Calculated properties

| Formula | Space group | Theory | Unit cell volume [Å³] | Number of formula units Z |
|---|---|---|---|---|
| HfSi5Ge6 | P-4m2 | DFT (PBEsol) | 269.5 | 1 |